First-principles data

crystal & symmetry & theory & cell volume V (hexagonal axes, Z = 3) [Å³] & volume per atom [Å³] \\
\hline
CdPb$_{3}$S$_{3}$Se & No. 160 & SevenNet-0 (machine-learned potential) & 624.9 & 26.04 \\